Calculated properties

GGA-PBEsol run on AcAl2Si2 (P-3m1) finished: cell volume (5 atoms) = 112.3 Å³